[PBEsol] SrGeSeO6 (space group P312): formation energy = -1.70 eV/atom
[PBEsol] MoVZr (space group Imma, no. 74): formation energy = -0.11 eV/atom
[r2SCAN] nickel germanide (space group P6_3/mmc, no. 194): formation energy = -0.24 eV/atom
[HSE06] PtPd3Au2 (space group P4/mmm) (remark: doubtful: it includes the strain energy of another functional's geometry): formation energy = -0.08 eV/atom
[r²SCAN+rVV10] RhTe3Y4 (space group P2/c, no. 13): formation energy = -1.40 eV/atom
[PBEsol] Ti3NbC2N2 (space group Cmmm): formation energy = -1.35 eV/atom
[r²SCAN+U] manganese orthotellurate (space group R-3, no. 148): formation energy = -1.80 eV/atom
[revTPSS] pyrite-type RhSe2 (space group Pa-3): formation energy = -0.37 eV/atom